PET-OMAD-S (machine-learned potential) gives GaAl3AsSb3 [P3m1, #156] (uniaxially strained by +2.4% along [0001]) a frequency of the lowest Γ-point optical mode (negative values denote imaginary frequencies) of 42.27 cm-1. HSE06 gives BaSr3Mn4O12 [P-6m2, #187] a high-frequency dielectric constant of 5.35, an index of refraction (n) of 2.31, an optical anisotropy Δn of 0.304, a reflectivity below the band gap of 0.157 and an α_el of 33.8 Å³ per formula unit. RPBE predicts that the (111) surface plane of TaMnCo4 [F-43m, #216] has a RPBE molecular adsorption energy of H2O of -0.31 eV. r²SCAN predicts that Hf3ZrMn8 [R3m, #160] has a total spin magnetic moment with spin-orbit coupling of 0.57 μB per formula unit. HSE06 gives Y2O2(CN2) (yttrium oxycyanamide) [P6_3/mmc, #194] a calculated lowest direct bandgap of 5.19 eV and a calculated band gap with SOC of 5.18 eV. r2SCAN+rVV10 predicts that C12H8CdI2N2 [C2/c, #15] has a compression modulus of 14 GPa. HSE06 + SOC predicts that electron carriers in Pb2O3 (lead sesquioxide) [R-3, #148] has a Seebeck coefficient at 600 K and a carrier concentration of 1e+18 cm⁻³ of -620 uV/K, a Seebeck coefficient at 600 K and a carrier concentration of 1e+19 cm⁻³ of -423 uV/K, a Seebeck coefficient at 600 K and a carrier concentration of 1e+20 cm⁻³ of -229 uV/K and a Seebeck coefficient at 600 K and a carrier concentration of 1e+21 cm⁻³ of -74 uV/K. r²SCAN gives Ba4Pd2Ag [Cm] a 5p orbital population per Ba atom (occupied states) of 6.0, a band center ε_5p − E_F of occupied Ba states of -14.27 eV, a 4d orbital population per Pd atom (occupied states) of 9.7, a band center ε_4d − E_F of occupied Pd states of -2.67 eV, a 4d orbital population per Ag atom (occupied states) of 9.9 and a band center ε_4d − E_F of occupied Ag states of -4.97 eV. r²SCAN gives AlTa7N8 [Fm-3m, #225] a photon-energy span of the hyperbolic band of 0.00 eV, a chroma C* of 6, a lightness in CIE L*a*b* colour space of 92, a redness (a*) of 0.00, a b* component in CIE L*a*b* color space of 6 and a middle principal plasma frequency normalised by the highest of 1. r²SCAN predicts that Ba3AgAl4 [Pmmn, #59] has a volume of 32.0 Å^3/atom. r2SCAN with HSE06 band edges gives an O_{F} center in Na3Sn2ClF6 [R-3c, #167] (in the growth limit that most favours this defect) (remark: further charges may be stable) a formation energy at the VBM for charge state -1 of 3.84 eV. r²SCAN gives AgPdTe [F-43m, #216] an avg. Bader charge (Ag) of 0.19 e, an avg. Bader charge (Pd) of -0.21 e and an avg. Bader charge (Te) of 0.02 e. r²SCAN predicts that La5MgCu4 [P4/mmm, #123] has an EFG tensor eigenvalue V_zz for Mg of -0.03 ×10²¹ V/m². r²SCAN gives CaTiSiO5 [C2/c] an elastic constant C11 of 208 GPa, an elastic constant C12 of 80.6 GPa, an elastic constant C13 of 65.5 GPa, an elastic constant C22 of 331 GPa, an elastic constant C23 of 91.3 GPa and an elastic constant C33 of 257 GPa. r²SCAN predicts that Sr2AgGa3Ge4 [P-4m2, #115] has an imaginary part of the interband dielectric function at 3 eV of 19 and an imaginary part of the interband dielectric function at 5 eV of 6.1. HSE06 gives Y2CuGe4O12 [P-1, #2] a formation energy of -2.19 eV atom⁻¹. r2SCAN+rVV10 gives AgYTe2 (100) (P-42_1m)/Ga2O3 (10-11) (R-3c) a W_sep of 1.10 J/m², a shortest interatomic distance across the interface of 2.11 angstrom and an interface dipole barrier of 0.69 eV. r²SCAN predicts that ScZrNiIr [F-43m] has a net magnetization of 0.00 Bohr magnetons per atom. r2SCAN+rVV10 gives SrPd5 (0001) (P6/mmm)/PdF4 (100) (Fdd2) (remark: this method failed a lab check: work of separation) a W_sep of 2.42 J/m². OFR2 predicts that TiAuAl [F-43m] has a formation energy of -0.50 eV atom⁻¹. r²SCAN gives KVO2(SO4) [P2_12_12_1, #19] (remark: signs depend on the cell's orientation) a r63^ion of -0.86 pm/V, a r41^ion of -0.65 pm/V and a r52^ion of -0.45 pm/V. r²SCAN predicts that SrCu2O3 [Cmmm] (at 600 K) has a wavenumber below which modes carry 50% of the heat in a polycrystal with 100 nm grains of 98 cm-1 and a wavenumber below which modes carry 90% of the heat in a polycrystal with 100 nm grains of 275 cm-1. r²SCAN gives MgInAlO4 [P4_122, #91] a ΔE_hull of 51 meV/atom, a cohesive energy per atom of 5.39 eV atom⁻¹ and a density of 4.95 g/cm3. r²SCAN gives In2Al [I4/mcm, #140] an a-axis length of 7.226 angstrom, a c-axis length of 5.377 angstrom, a density of 6.072 g/cm3 and a mean nearest-neighbour distance of 2.929 angstrom. r²SCAN predicts that Ba2Sb2O5 [P2_1/c, #14] has a volume of 18.0 Å^3/atom. r²SCAN predicts that the (001) surface plane of Y2MnZnC [P4/mmm, #123] (terminated by a half-occupied layer of MnZn, with Y2C beneath) has an average surface stress (f_xx + f_yy)/2 (positive in tension) of 0.8 N/m. r²SCAN predicts that ilmenite-type MgSnO3 [R-3] has a compression modulus of 160 GPa. r2SCAN shifted to the HSE06 gap gives LiBr·H2O [Cmcm, #63] a n_a(589 nm) of 1.73, a n (E ∥ b, λ = 589 nm) of 1.70 and a refractive index for 589 nm light polarised parallel to the c-axis of 1.71. Measurements on TiO2 (phase not stated) find a bulk modulus of 214 GPa. r²SCAN predicts that TiO2 (titanium dioxide) [Pnma, #62] has a compression modulus of 23 GPa. r²SCAN predicts that CsGa(SeO3)2 [C2/m, #12] has a ΔE_hull of 0.0 meV/atom, a cohesive energy per atom of 3.97 eV atom⁻¹ and a density of 4.53 g/cm3. r²SCAN predicts that the (111) surface of Tm2Ni3In5 [Cmc21] (no spin) has a surface energy per unit area of 1.24 J/m². r²SCAN gives Ca3LaMnBi5 [Pmm2, #25] a calculated band gap E_g of 0.00 eV.